Computed values

1. orthorhombic FeHF4 (Imma, no. 74): harmonic phonons (r2SCAN+U, with PBEsol+U's Born charges) softest zone-centre optic mode frequency (r²SCAN+U, negative when imaginary) 112 cm-1, max. phonon frequency at q = 0 (r2SCAN+U, without NAC) 3808 cm-1, minimum phonon frequency over cell-doubling q-points calculated with r2SCAN+U (negative values indicate imaginary modes) 67 cm-1, imaginary soft-mode frequency from r2SCAN with a Hubbard U correction (most negative value, 0 if none) 0 cm-1, highest lattice vibrational frequency from r2SCAN with a Hubbard U correction 3843 cm-1, ⟨ω_ph⟩ (r2SCAN+U) 487 cm-1